| formula | space group | functional | result |
|---|---|---|---|
| LuHf3C4 | Cmmm | r2SCAN | Fermi velocity (RMS average) 7.10 10⁵ m/s; ħω_p,a 5.22 eV; plasma frequency along the b axis 5.12 eV; c-axis plasma frequency 5.25 eV |
| MoON | Pmmn | r2SCAN | Fermi velocity (RMS average) 4.84 10⁵ m/s; ħω_p,a 6.91 eV; plasma frequency along the b axis 2.43 eV; c-axis plasma frequency 0.43 eV |
| TiNiGe | Pnma | r2SCAN | Fermi velocity (RMS average) 2.22 10⁵ m/s |
| Ir2TiAl | I4/mmm | r2SCAN | Fermi velocity (RMS average) 3.60 10⁵ m/s; ħω_p,a 4.46 eV; plasma frequency along the b axis 4.46 eV; c-axis plasma frequency 1.69 eV |